First-principles data

- triarsenic acid (H5As3O10) (P-1, triclinic), electrons as charge carriers: r²SCAN with spin–orbit coupling Seebeck coefficient at 300 K (doping 1e+18 per cm³) -414 μV/K, Seebeck coefficient at 300 K (doping 1e+19 per cm³) -223 μV/K, Seebeck coefficient at 300 K (doping 1e+20 per cm³) -74 μV/K
- B1 cesium hydride, holes: r²SCAN with spin–orbit coupling Seebeck coefficient at 300 K (doping 1e+18 per cm³) 575 μV/K, Seebeck coefficient at 300 K (doping 1e+19 per cm³) 378 μV/K, Seebeck coefficient at 300 K (doping 1e+20 per cm³) 190 μV/K, Seebeck coefficient at 300 K (doping 1e+21 per cm³) 60 μV/K
- boron carbide (B4C) (Cm, monoclinic), holes: HSE06 with spin–orbit coupling Seebeck coefficient at 300 K (doping 1e+18 per cm³) 433 μV/K, Seebeck coefficient at 300 K (doping 1e+19 per cm³) 240 μV/K, Seebeck coefficient at 300 K (doping 1e+20 per cm³) 84 μV/K, Seebeck coefficient at 300 K (doping 1e+21 per cm³) 58 μV/K
- Na3VO3S (R3c, rhombohedral), holes: r²SCAN with spin–orbit coupling (remark: The holes are so heavy that they may hop rather than move in bands, which the calculation assumes) Seebeck coefficient at 300 K (doping 1e+18 per cm³) 772 μV/K, Seebeck coefficient at 300 K (doping 1e+19 per cm³) 574 μV/K, Seebeck coefficient at 300 K (doping 1e+20 per cm³) 377 μV/K, Seebeck coefficient at 300 K (doping 1e+21 per cm³) 187 μV/K
- monoclinic NaSbS2 (C2/c), electrons: r²SCAN with spin–orbit coupling Seebeck coefficient at 300 K (doping 1e+18 per cm³) -570 μV/K, Seebeck coefficient at 300 K (doping 1e+19 per cm³) -374 μV/K, Seebeck coefficient at 300 K (doping 1e+20 per cm³) -192 μV/K, Seebeck coefficient at 300 K (doping 1e+21 per cm³) -53 μV/K
- GaAlSb2 (P-4m2), electrons: HSE06 with spin–orbit coupling Seebeck coefficient at 300 K (doping 1e+18 per cm³) -312 μV/K, Seebeck coefficient at 300 K (doping 1e+19 per cm³) -136 μV/K, Seebeck coefficient at 300 K (doping 1e+20 per cm³) -51 μV/K
- ilmenite-type LiNbO3 (R-3), electrons: r²SCAN with spin–orbit coupling Seebeck coefficient at 300 K (doping 1e+18 per cm³) -793 μV/K, Seebeck coefficient at 300 K (doping 1e+19 per cm³) -594 μV/K, Seebeck coefficient at 300 K (doping 1e+20 per cm³) -396 μV/K, Seebeck coefficient at 300 K (doping 1e+21 per cm³) -198 μV/K
- beta-NaCaAlF6, holes: HSE06 with spin–orbit coupling (remark: The holes are so heavy that they may hop rather than move in bands, which the calculation assumes) Seebeck coefficient at 300 K (doping 1e+18 per cm³) 828 μV/K, Seebeck coefficient at 300 K (doping 1e+19 per cm³) 630 μV/K, Seebeck coefficient at 300 K (doping 1e+20 per cm³) 431 μV/K, Seebeck coefficient at 300 K (doping 1e+21 per cm³) 231 μV/K
- CaMg2N2 (P-3m1), holes: HSE06 with spin–orbit coupling Seebeck coefficient at 300 K (doping 1e+18 per cm³) 547 μV/K, Seebeck coefficient at 300 K (doping 1e+19 per cm³) 353 μV/K, Seebeck coefficient at 300 K (doping 1e+20 per cm³) 191 μV/K, Seebeck coefficient at 300 K (doping 1e+21 per cm³) 99 μV/K
- Ag2HgSiS4 (I-42m, tetragonal), holes: r²SCAN with spin–orbit coupling (remark: The undoped crystal's own electrons and holes change the coefficient by 10 μV/K or more up to 10¹⁹ per cm³ at 900 K, and the second set's often at heavier doping and lower temperature too. Those values hang on the gap, and on giving electrons and holes the same relaxation time. r2SCAN usually makes a gap too narrow. HSE06 gives these bands a gap of 1.53 eV) Seebeck coefficient at 300 K (doping 1e+18 per cm³) 594 μV/K, Seebeck coefficient at 300 K (doping 1e+19 per cm³) 395 μV/K, Seebeck coefficient at 300 K (doping 1e+20 per cm³) 197 μV/K, Seebeck coefficient at 300 K (doping 1e+21 per cm³) 60 μV/K
- Fe(C4H4N8)(SCN)2·2H2O (P-1, triclinic), electrons as charge carriers: HSE06 with spin–orbit coupling (remark: The electrons are so heavy that they may hop rather than move in bands, which the calculation assumes) Seebeck coefficient at 300 K (doping 1e+18 per cm³) -718 μV/K, Seebeck coefficient at 300 K (doping 1e+19 per cm³) -520 μV/K, Seebeck coefficient at 300 K (doping 1e+20 per cm³) -322 μV/K, Seebeck coefficient at 300 K (doping 1e+21 per cm³) -120 μV/K
- lithium potassium sulfate (KLiSO4) (P31c, trigonal), holes: HSE06 with spin–orbit coupling Seebeck coefficient at 300 K (doping 1e+18 per cm³) 757 μV/K, Seebeck coefficient at 300 K (doping 1e+19 per cm³) 558 μV/K, Seebeck coefficient at 300 K (doping 1e+20 per cm³) 362 μV/K, Seebeck coefficient at 300 K (doping 1e+21 per cm³) 177 μV/K
- Ba2(NO3)(OH)3 (P-62m), holes: r²SCAN with spin–orbit coupling Seebeck coefficient at 300 K (doping 1e+18 per cm³) 580 μV/K, Seebeck coefficient at 300 K (doping 1e+19 per cm³) 384 μV/K, Seebeck coefficient at 300 K (doping 1e+20 per cm³) 208 μV/K, Seebeck coefficient at 300 K (doping 1e+21 per cm³) 113 μV/K
- PZT 50/50 (Pb2ZrTiO6) (Cm, monoclinic), electrons as charge carriers: r²SCAN with spin–orbit coupling Seebeck coefficient at 300 K (doping 1e+18 per cm³) -509 μV/K, Seebeck coefficient at 300 K (doping 1e+19 per cm³) -316 μV/K, Seebeck coefficient at 300 K (doping 1e+20 per cm³) -156 μV/K, Seebeck coefficient at 300 K (doping 1e+21 per cm³) -70 μV/K
- Bi4MgO8 (P-1, triclinic), holes: r²SCAN with spin–orbit coupling (remark: The undoped crystal's own electrons and holes change the coefficient by 10 μV/K or more up to 10¹⁹ per cm³ at 900 K, and the second set's often at heavier doping and lower temperature too. Those values hang on the gap, and on giving electrons and holes the same relaxation time. r2SCAN usually makes a gap too narrow. HSE06 gives these bands a gap of 1.68 eV) Seebeck coefficient at 300 K (doping 1e+18 per cm³) 639 μV/K, Seebeck coefficient at 300 K (doping 1e+19 per cm³) 442 μV/K, Seebeck coefficient at 300 K (doping 1e+20 per cm³) 254 μV/K, Seebeck coefficient at 300 K (doping 1e+21 per cm³) 102 μV/K
- sodium tetrachlorogallate (NaGaCl4) (P212121, orthorhombic), electrons as charge carriers: HSE06 with spin–orbit coupling Seebeck coefficient at 300 K (doping 1e+18 per cm³) -408 μV/K, Seebeck coefficient at 300 K (doping 1e+19 per cm³) -217 μV/K, Seebeck coefficient at 300 K (doping 1e+20 per cm³) -70 μV/K